Calculated properties

At the r2SCAN+rVV10 level, amorphous Si59C30H11 at 2.535 g/cm³ (remark: a learned potential made the glass) shows a vibrational entropy at 300 K of 1.54 k_B per atom and a zero-point energy of 104 meV/atom.

According to PBEsol+DMFT, D019 Co3Mo (-1% uniaxial strain along [1-100]) has an electronic heat capacity coefficient γ of 17.804 mJ/(mol K²).

According to r2SCAN, orthorhombic SnV2Ta (space group Ama2, no. 40) has an energy above hull of 58 meV/atom, a cohesive energy of 5.23 eV/atom, a states at Fermi level of 0.88 per eV per atom, an unenhanced Sommerfeld coefficient of 8.28 mJ/(mol K²), a density of 10.05 g/cm³ and a formation energy with spin-orbit coupling of -0.089 eV/atom.

At the r2SCAN+U level, 6H hexagonal perovskite MoCr2Ba3O9 shows a vibrational entropy (50 K) of 22 J/(mol K), a vibrational entropy (100 K) of 81 J/(mol K), a vibrational entropy (200 K) of 207 J/(mol K), a vibrational entropy (298 K) of 314 J/(mol K), a vibrational entropy (600 K) of 543 J/(mol K) and a vibrational entropy (1000 K) of 726 J/(mol K).

According to a learned potential, harmonic, on a structure that the potential relaxed and DFT didn't, hexagonal Ta4SrO11 (space group P6_322, no. 182) has a ratio of the lowest phonon gap's upper edge to its lower (1 if there is no gap) by a learned potential of 1.07, a zero-point energy by a learned potential of 70.0 meV per atom and a vibrational entropy at 298 K by a learned potential of 312 J/(mol K).

At the r2SCAN level, orthorhombic Ga5Ag2Ba (space group Immm, no. 71) shows an energy above hull of 99 meV/atom, a cohesive energy of 2.97 eV/atom, a states at Fermi level of 0.33 per eV per atom, an unenhanced Sommerfeld coefficient of 6.32 mJ/(mol K²) and a density of 6.91 g/cm³.

At the PET-OMAD-S (machine-learned potential) level, rhombohedral BAlN2 (space group R3m, no. 160) shows an entropy at 298.15 K of 29.920 J/(mol K).

According to r2SCAN, CaIrGe3 (space group I4mm) has an energy above hull of 1 meV/atom, a cohesive energy of 4.70 eV/atom, a states at Fermi level of 0.32 per eV per atom, an unenhanced Sommerfeld coefficient of 3.75 mJ/(mol K²), a density of 7.67 g/cm³ and a formation energy with spin-orbit coupling of -0.529 eV/atom.

At the r2SCAN level, cubic GaFeCo2 (space group Fm-3m, no. 225) shows an isochoric heat capacity (50 K) of 12.0 J/(mol K), an isochoric heat capacity (100 K) of 47.6 J/(mol K), an isochoric heat capacity (200 K) of 81.2 J/(mol K), an isochoric heat capacity (298 K) of 90.8 J/(mol K), an isochoric heat capacity (600 K) of 97.6 J/(mol K) and an isochoric heat capacity (1000 K) of 98.8 J/(mol K).

According to PBEsol+DMFT, orthorhombic CoIr (space group Pnma, no. 62) has an electronic heat capacity coefficient γ of 10.694 mJ/(mol K²).

At the r2SCAN level, monoclinic Eu5Li2O8 (space group C2/m, no. 12) shows an energy above hull of 14 meV/atom, a cohesive energy of 5.36 eV/atom, a states at Fermi level of 0.97 per eV per atom, an unenhanced Sommerfeld coefficient of 34.2 mJ/(mol K²) and a density of 7.59 g/cm³.

According to r2SCAN, Ba14SrCa (space group P4/mmm) has a cohesive energy of 2.04 eV/atom, a states at Fermi level of 0.88 per eV per atom, an unenhanced Sommerfeld coefficient of 33.1 mJ/(mol K²) and a density of 3.26 g/cm³.

According to r2SCAN+rVV10, quasi-harmonic to first order, at constant pressure, with the electrons' part, if any, antiperovskite InLa3O (space group Pm-3m, no. 221) has a heat capacity at constant pressure at 300 K by r2SCAN of 122.0 J/(mol K).

At the r2SCAN level, orthorhombic Sn7Sc3 (space group Cmmm, no. 65) shows an energy above hull of 77 meV/atom, a cohesive energy of 3.84 eV/atom, a states at Fermi level of 0.37 per eV per atom, an unenhanced Sommerfeld coefficient of 8.8 mJ/(mol K²), a density of 6.70 g/cm³ and a formation energy with spin-orbit coupling of -0.348 eV/atom.

At the r2SCAN level, orthorhombic Sn3IrY4 (space group Pmm2, no. 25) shows an energy above hull of 87 meV/atom, a cohesive energy of 4.98 eV/atom, a states at Fermi level of 0.66 per eV per atom, an unenhanced Sommerfeld coefficient of 12.48 mJ/(mol K²), a density of 7.19 g/cm³ and a formation energy with spin-orbit coupling of -0.805 eV/atom.

At the r2SCAN level, tetragonal Pt5Pd2Nb (space group I4/mmm, no. 139) shows an energy above hull of 1 meV/atom, a cohesive energy of 5.80 eV/atom, a states at Fermi level of 0.98 per eV per atom, an unenhanced Sommerfeld coefficient of 18.40 mJ/(mol K²), a density of 17.25 g/cm³ and a formation energy with spin-orbit coupling of -0.409 eV/atom.

At the r2SCAN level, tetragonal Pt4RhV5 (space group P4/mmm, no. 123) shows an energy above hull of 42 meV/atom, a cohesive energy of 5.74 eV/atom, a states at Fermi level of 0.63 per eV per atom, an unenhanced Sommerfeld coefficient of 14.8 mJ/(mol K²), a density of 13.43 g/cm³ and a formation energy with spin-orbit coupling of -0.586 eV/atom.

According to r2SCAN, tetragonal Rh2NiFe5 (space group I4/mmm, no. 139) has an energy above hull of 39 meV/atom, a cohesive energy of 4.99 eV/atom, a states at Fermi level of 0.66 per eV per atom, an unenhanced Sommerfeld coefficient of 12.48 mJ/(mol K²) and a density of 9.01 g/cm³.

According to r2SCAN, harmonic, tetragonal NpDy3O8 (space group I4/mmm, no. 139) has a ratio of the lowest phonon gap's upper edge to its lower (1 if there is no gap) by r2SCAN of 1, a zero-point energy by r2SCAN of 60.6 meV per atom and a vibrational entropy at 298 K by r2SCAN of 254 J/(mol K).

According to r2SCAN, rhombohedral ScAg7F12 (space group R-3, no. 148) has a vibrational entropy (50 K) of 116 J/(mol K), a vibrational entropy (100 K) of 290 J/(mol K), a vibrational entropy (200 K) of 550 J/(mol K), a vibrational entropy (298 K) of 728 J/(mol K), a vibrational entropy (600 K) of 1064 J/(mol K) and a vibrational entropy (1000 K) of 1314 J/(mol K).

According to r2SCAN, tetragonal Ir2ZrSc (space group P4/mmm, no. 123) has an energy above hull of 49 meV/atom, a cohesive energy of 6.99 eV/atom, a states at Fermi level of 0.52 per eV per atom, an unenhanced Sommerfeld coefficient of 4.92 mJ/(mol K²), a density of 12.57 g/cm³ and a formation energy with spin-orbit coupling of -0.983 eV/atom.

At the PBEsol+DMFT level, tetragonal CuTaTi (space group P4/nmm, no. 129) shows an electronic heat capacity coefficient γ of 6.960 mJ/(mol K²).

According to r2SCAN+rVV10, TlReOBr4 (space group C2/m) has an energy above hull of 11 meV/atom, a cohesive energy of 3.59 eV/atom, a states at Fermi level of 0.07 per eV per atom, an unenhanced Sommerfeld coefficient of 1.19 mJ/(mol K²), a density of 6.69 g/cm³ and a formation energy with spin-orbit coupling of -0.825 eV/atom.

At the r2SCAN level, orthorhombic In4IrRhSr2 (space group Amm2, no. 38) shows an energy above hull of 1 meV/atom, a cohesive energy of 3.78 eV/atom, a states at Fermi level of 0.49 per eV per atom, an unenhanced Sommerfeld coefficient of 9.12 mJ/(mol K²), a density of 7.98 g/cm³ and a formation energy with spin-orbit coupling of -0.560 eV/atom.

Experimentally, Co0.3333TiS2 (alloy) has a Sommerfeld coefficient of 30 mJ/(mol K²). At the PBEsol+DMFT level, rhombohedral CoTi3S6 (space group R-3, no. 148) shows an electronic heat capacity coefficient γ of 31.28 mJ/(mol K²).

According to r2SCAN, monoclinic InCuF5 (space group C2/c, no. 15) has a vibrational entropy (50 K) of 17.5 J/(mol K), a vibrational entropy (100 K) of 55.3 J/(mol K), a vibrational entropy (200 K) of 127.4 J/(mol K), a vibrational entropy (298 K) of 183.4 J/(mol K), a vibrational entropy (600 K) of 294.7 J/(mol K) and a vibrational entropy (1000 K) of 381.5 J/(mol K).

At the r2SCAN+rVV10 level, TlSbP2S6 (space group P21) shows a vibrational entropy (50 K) of 56 J/(mol K), a vibrational entropy (100 K) of 129 J/(mol K), a vibrational entropy (200 K) of 242 J/(mol K), a vibrational entropy (298 K) of 324 J/(mol K), a vibrational entropy (600 K) of 485 J/(mol K) and a vibrational entropy (1000 K) of 609 J/(mol K).

According to r2SCAN, tetragonal Ru5ZrHf4 (space group P4/mmm, no. 123) has an energy above hull of 1 meV/atom, a cohesive energy of 7.10 eV/atom, a states at Fermi level of 0.18 per eV per atom, an unenhanced Sommerfeld coefficient of 4.3 mJ/(mol K²), a density of 12.85 g/cm³ and a formation energy with spin-orbit coupling of -0.841 eV/atom.

According to r2SCAN, tetragonal SnGa3Au4La2 (space group P-4m2, no. 115) has an energy above hull of 11 meV/atom, a cohesive energy of 4.06 eV/atom, a states at Fermi level of 0.46 per eV per atom, an unenhanced Sommerfeld coefficient of 10.8 mJ/(mol K²), a density of 10.65 g/cm³ and a formation energy with spin-orbit coupling of -0.754 eV/atom.

According to PBEsol+DMFT, hexagonal Co3ScB2 (space group P6/mmm, no. 191) (+1% uniaxial strain along [11-20]) has an electronic heat capacity coefficient γ of 8.670 mJ/(mol K²).

At the r2SCAN+rVV10 level, Ac4B4Br5 (space group C2/m) shows an energy above hull of 0.0 meV/atom, a cohesive energy of 5.19 eV/atom, a states at Fermi level of 0.04 per eV per atom, an unenhanced Sommerfeld coefficient of 1.0 mJ/(mol K²), a density of 6.70 g/cm³ and a formation energy with spin-orbit coupling of -1.485 eV/atom.

According to r2SCAN+rVV10, TiVSe4 (space group C2/m) has an energy above hull of 12 meV/atom, a cohesive energy of 4.51 eV/atom, a states at Fermi level of 0.27 per eV per atom, an unenhanced Sommerfeld coefficient of 3.78 mJ/(mol K²) and a density of 5.41 g/cm³.